First-principles data

Crystal	Space group	Case	Theory	Remark	Result
Ag3Ga2	C2/m	-	MACE-MPA-0 (machine-learned potential)	without LO-TO splitting	maximum zone-center phonon frequency (no LO-TO splitting) 218 cm⁻¹
galena (PbS)	Fm-3m	under biaxial strain of +2% in the (111) plane, other dimensions fixed	DFT-PBEsol	-	lowest zone-centre optic mode frequency (negative when imaginary) 22.77 cm⁻¹